When SrCuInS3 (P2_1/m) is calculated with r²SCAN, the Vzz(Sr) is 1.88 ×10²¹ V/m², the ηQ(Sr) is 0.98, the Sr quadrupolar coupling constant CQ (absolute value) is 13.8 MHz, the max. NQR freq. (Sr) is 2.12 MHz, the Vzz(Cu) is 1.12 ×10²¹ V/m² and the ηQ(Cu) is 0.80.
When the (010) surface of CsCuHfTe3 (Cmcm) is calculated with r2SCAN+rVV10, the specific surface energy is 0.3 J/m2.